{"formula": "La2TbS4", "sg": "I-42d", "xc": "r2SCAN meta-GGA", "volume of the unit cell (28 atoms) [Å³]": 640.1, "volume per atom [Å³]": 22.86}
{"formula": "Ca2N2I", "sg": "C2/c", "xc": "PET-OMat-S (machine-learned potential)", "conventional cell volume (20 atoms) [Å³]": 408.4}
{"formula": "TaNb4N5", "sg": "Amm2", "xc": "MACE-MPA-0 (machine-learned potential)", "volume of the unit cell [Å³]": 218.2, "number of atoms in the cell": 20}
{"formula": "CaIr5Si3", "sg": "P4/mmm", "xc": "r2SCAN meta-GGA", "volume of the unit cell (Z = 1) [Å³]": 137.3}
{"formula": "La2AlGaO6", "sg": "C2/m", "xc": "r2SCAN+D3(BJ)", "cell volume [Å³]": 224.7, "number of formula units Z": 2}
{"formula": "In2AlPSbAs", "sg": "Pm", "xc": "GGA-PBEsol", "volume of the unit cell (12 atoms) [Å³]": 326.9, "volume per atom [Å³]": 27.25}
{"formula": "AgSnBi", "sg": "F-43m", "xc": "GGA-PBEsol", "unit cell volume (12 atoms) [Å³]": 318.1}
{"formula": "D019 Ti3In", "sg": "P63/mmc", "xc": "MACE-MPA-0 (machine-learned potential)", "volume of the conventional unit cell [Å³]": 144.9, "number of formula units Z": 2}
{"formula": "ScYAl2O6", "sg": "Fm-3m", "xc": "MACE-MPA-0 (machine-learned potential)", "conventional cell volume [Å³]": 396.5, "number of atoms in the cell": 40}
{"formula": "AlB2-type yttrium diboride", "sg": "P6/mmm", "xc": "MS2", "unit-cell volume [Å³]": 35.88, "number of formula units Z": 1, "volume per atom [Å³]": 11.96}
{"formula": "MnNi3", "sg": "I4/mmm", "xc": "MACE-MPA-0 (machine-learned potential)", "cell volume [Å³]": 183.3, "number of formula units Z": 4}
{"formula": "Tl2SeBr4Cl2", "sg": "I4/mmm", "xc": "r2SCAN+rVV10", "unit cell volume [Å³]": 519.1, "number of formula units Z": 2}
{"formula": "SnSi2Ge3", "sg": "C2221", "xc": "mBEEF", "cell volume V (24 atoms) [Å³]": 559.3}
{"formula": "layered perovskite potassium tetrafluoronickelate(II)", "xc": "GGA-PBE", "cell volume (14 atoms) [Å³]": 218.7}
{"formula": "beta-indium(III) selenide", "xc": "PBE+D3(BJ)", "unit cell volume (hexagonal axes, Z = 3) [Å³]": 371.6}
{"formula": "Sc5SbTe4", "sg": "I4/m", "xc": "r2SCAN+rVV10", "unit cell volume [Å³]": 505.0, "number of formula units Z": 2, "volume per atom [Å³]": 25.25}